Q: What does the study of a defect in DD-RSH-CAM (with r2SCAN's lattice and size correction) give for P_{S} in Ca3PbS4 (space group C2/m)?
A: The depth of the defect donor level below the conduction band edge (DD-RSH-CAM functional) is 2.73 eV, the defect acceptor level above the VBM (DD-RSH-CAM) is 0.75 eV and the deepest defect level from the nearest band edge (DD-RSH-CAM) is 0.75 eV.